WSi2(001) on top of ZrS2(0001) by r2SCAN+rVV10 → shortest film–substrate distance 2.20 angstrom, interface dipole -0.75 eV
hexagonal C(0001) on top of NbRuSb(110) by r2SCAN+rVV10 → shortest film–substrate distance 3.36 angstrom, interface dipole 0.13 eV